DFT results

With r2SCAN+rVV10 with HSE06 band edges, we obtain for tetragonal AlInP2(100) [zincblende (110)] covered by orthorhombic BaTiO3(010) a valence band offset of BaTiO3 with respect to AlInP2 of -3.40 eV and a conduction band offset of BaTiO3 with respect to AlInP2 of -2.07 eV.
With r2SCAN+rVV10 with HSE06 band edges, we obtain for trigonal ZrS2(0001) covered by orthorhombic Ag2SO4(001) a valence band offset of Ag2SO4 with respect to ZrS2 of 0.40 eV and a conduction band offset of Ag2SO4 with respect to ZrS2 of 1.89 eV.
Calculations on P-6m2 GaSe(0001) on R-3m Bi2Te3(0001) with r2SCAN+rVV10 with HSE06 band edges yield a valence band offset of GaSe with respect to Bi2Te3 of -0.116 eV and a conduction band offset of GaSe with respect to Bi2Te3 of 1.40 eV.
Calculations on P-3m1 SrMg2Sb2(10-11) on P21/c La2SiO5(010) with r2SCAN+rVV10 with HSE06 band edges yield a valence band offset of SrMg2Sb2 with respect to La2SiO5 of 3.65 eV and a conduction band offset of SrMg2Sb2 with respect to La2SiO5 of -1.30 eV.
With r2SCAN+rVV10 with HSE06 band edges, we obtain for orthorhombic BaCeO3(010) covered by tetragonal K2MgH4(001) a valence band offset of K2MgH4 with respect to BaCeO3 of 0.61 eV and a conduction band offset of K2MgH4 with respect to BaCeO3 of 1.32 eV.
With HSE06, we obtain for tetragonal AlGaAs2(100) [zincblende (110)] covered by cubic Ge(110), coincidence cell 3 (remark: this method missed its lab check) a valence band offset of Ge with respect to AlGaAs2 of 0.89 eV and a conduction band offset of Ge with respect to AlGaAs2 of -0.16 eV.
Calculations on monoclinic La2Si2O7(011) covered by cubic ZnS(110) with r2SCAN+rVV10 with HSE06 band edges yield a valence band offset of ZnS with respect to La2Si2O7 of 1.20 eV and a conduction band offset of ZnS with respect to La2Si2O7 of -2.35 eV.
Calculations on P-4m2 AlGaAs2(001) [zincblende (100)] on F-43m BeTe(100), fit 2 with r2SCAN+rVV10 with HSE06 band edges (remark: not checked against measurements) yield a valence band offset of AlGaAs2 with respect to BeTe of -0.30 eV and a conduction band offset of AlGaAs2 with respect to BeTe of -0.93 eV.
With r2SCAN+rVV10 with HSE06 band edges, we obtain for tetragonal Ba2ZrO4(110) covered by trigonal Mg3Nb6O11(01-12) a valence band offset of Mg3Nb6O11 with respect to Ba2ZrO4 of 3.33 eV and a conduction band offset of Mg3Nb6O11 with respect to Ba2ZrO4 of -0.0961 eV.
With r2SCAN+rVV10 with HSE06 band edges, we obtain for orthorhombic ScAlN2(100) [wurtzite (11-20)] covered by tetragonal SrAu2O4(100) a valence band offset of SrAu2O4 with respect to ScAlN2 of -1.10 eV and a conduction band offset of SrAu2O4 with respect to ScAlN2 of -2.18 eV.
With r2SCAN+rVV10 with HSE06 band edges, we obtain for perovskite YScO3(110) covered by orthorhombic MgTi2O5(110) a valence band offset of MgTi2O5 with respect to YScO3 of -0.56 eV and a conduction band offset of MgTi2O5 with respect to YScO3 of -2.41 eV.
Calculations on MoSi2-type OsAl2(110) covered by SnSe(100) [Pnma] with r2SCAN+rVV10 with HSE06 band edges yield a valence band offset of SnSe with respect to OsAl2 of -0.49 eV and a conduction band offset of SnSe with respect to OsAl2 of -0.54 eV.
Calculations on trigonal SnSe2(0001) covered by tetragonal AgGaSe2(110) with r2SCAN+rVV10 with HSE06 band edges yield a valence band offset of AgGaSe2 with respect to SnSe2 of 0.42 eV and a conduction band offset of AgGaSe2 with respect to SnSe2 of 0.54 eV.
Calculations on cubic Si(100) covered by cubic CaSe(100) with r2SCAN+rVV10 with HSE06 band edges yield a valence band offset of CaSe with respect to Si of -1.54 eV and a conduction band offset of CaSe with respect to Si of 0.186 eV.
Calculations on rhombohedral Fe2O3(0001) covered by orthorhombic GeF2(101) with r2SCAN+rVV10 with HSE06 band edges yield a valence band offset of GeF2 with respect to Fe2O3 of 0.11 eV and a conduction band offset of GeF2 with respect to Fe2O3 of 1.81 eV.
With r2SCAN+rVV10 with HSE06 band edges, we obtain for P-3m1 MgO2H2(0001) on P41212 MgAs4(100) a valence band offset of MgO2H2 with respect to MgAs4 of -3.38 eV and a conduction band offset of MgO2H2 with respect to MgAs4 of 1.76 eV.
With r2SCAN+rVV10 with HSE06 band edges, we obtain for F-43m BN(110) on Fd-3m Ge(111), fit 2 a valence band offset of BN with respect to Ge of -3.04 eV and a conduction band offset of BN with respect to Ge of 2.08 eV.
With r2SCAN+rVV10 with HSE06 band edges, we obtain for tetragonal BaS3(101) covered by trigonal CaI2(0001) a valence band offset of CaI2 with respect to BaS3 of -1.49 eV and a conduction band offset of CaI2 with respect to BaS3 of 0.333 eV.
With r2SCAN+rVV10 with HSE06 band edges, we obtain for emplectite BiCuS2(001) covered by cubic CsCl(100) a valence band offset of CsCl with respect to BiCuS2 of -2.75 eV and a conduction band offset of CsCl with respect to BiCuS2 of 2.64 eV.
Calculations on P-31m InSiTe3(0001) on P-3m1 CaO2H2(0001) with r2SCAN+rVV10 with HSE06 band edges yield a valence band offset of InSiTe3 with respect to CaO2H2 of 0.57 eV and a conduction band offset of InSiTe3 with respect to CaO2H2 of -4.70 eV.
Calculations on tetragonal HgCdTe2(100) [zincblende (110)] covered by monoclinic LuNbO4(110) with r2SCAN+rVV10 with HSE06 band edges yield a valence band offset of LuNbO4 with respect to HgCdTe2 of -2.35 eV and a conduction band offset of LuNbO4 with respect to HgCdTe2 of 2.42 eV.
Calculations on cubic GaN(111)A covered by trigonal MgO2H2(0001) with r2SCAN+rVV10 with HSE06 band edges yield a valence band offset of MgO2H2 with respect to GaN of -2.80 eV and a conduction band offset of MgO2H2 with respect to GaN of 0.743 eV.
With r2SCAN+rVV10 with HSE06 band edges, we obtain for rhombohedral LaAlO3(0001) covered by rhombohedral La4Ti3O12(0001) a valence band offset of La4Ti3O12 with respect to LaAlO3 of 0.908 eV and a conduction band offset of La4Ti3O12 with respect to LaAlO3 of 0.160 eV.
Calculations on cubic InP(110) covered by rhombohedral B(11-20) with r2SCAN+rVV10 with HSE06 band edges yield a valence band offset of B with respect to InP of 0.945 eV and a conduction band offset of B with respect to InP of 1.62 eV.
With r2SCAN+rVV10 with dielectric-dependent hybrid r2SCAN band edges, we obtain for F-43m AgI(100) on F-43m CdTe(100), fit 2 (remark: not checked against measurements) a valence band offset of AgI with respect to CdTe of -0.16 eV and a conduction band offset of AgI with respect to CdTe of 1.19 eV.
Calculations on tetragonal GeO2(100) covered by tetragonal MgF2(100), coincidence cell 3 with r2SCAN+rVV10 with HSE06 band edges yield a valence band offset of MgF2 with respect to GeO2 of -2.17 eV and a conduction band offset of MgF2 with respect to GeO2 of 3.72 eV.
Calculations on tetragonal AgAlSe2(110) covered by chalcopyrite MgGeP2(110) with r2SCAN+rVV10 with HSE06 band edges (remark: not checked against measurements) yield a valence band offset of MgGeP2 with respect to AgAlSe2 of 0.24 eV and a conduction band offset of MgGeP2 with respect to AgAlSe2 of 0.01 eV.
With r2SCAN+rVV10 with HSE06 band edges, we obtain for orthorhombic CaSO4(100) covered by chalcopyrite AgGaTe2(101) a valence band offset of AgGaTe2 with respect to CaSO4 of 3.88 eV and a conduction band offset of AgGaTe2 with respect to CaSO4 of -3.28 eV.
Calculations on F-43m LuNiSb(110) on F-43m SiC(110) with r2SCAN+rVV10 with HSE06 band edges yield a valence band offset of LuNiSb with respect to SiC of 1.68 eV and a conduction band offset of LuNiSb with respect to SiC of -0.196 eV.
Calculations on tetragonal CuInS2(110) covered by half-Heusler HoNiSb(110) with r2SCAN+rVV10 with HSE06 band edges (remark: 4f levels left out) yield a valence band offset of HoNiSb with respect to CuInS2 of 0.73 eV and a conduction band offset of HoNiSb with respect to CuInS2 of -0.04 eV.
With r2SCAN+rVV10 with HSE06 band edges, we obtain for cubic Ge(100) covered by tetragonal Ba2ZrO4(001) a valence band offset of Ba2ZrO4 with respect to Ge of -3.87 eV and a conduction band offset of Ba2ZrO4 with respect to Ge of 0.0660 eV.
Calculations on R-3m TlSbTe2(10-11) on F-43m GaAs(110), fit 3 with r2SCAN+rVV10 with HSE06 band edges yield a valence band offset of TlSbTe2 with respect to GaAs of 0.442 eV and a conduction band offset of TlSbTe2 with respect to GaAs of -0.753 eV.